First-principles data

## samarium cobalt manganese oxide Sm2CoMnO6 [#14], temperature: 300
Boltzmann equation in PET-OMat, on a structure that the potential relaxed and DFT didn't results
remark: without scattering by spins
lattice contribution to the thermal conductivity along b at 300 K (Boltzmann transport, ML interatomic potential): 4.35 W/(m·K)
c-axis κ_lat at 300 K from Boltzmann transport with a machine-learned force field: 4.90 W/(m·K)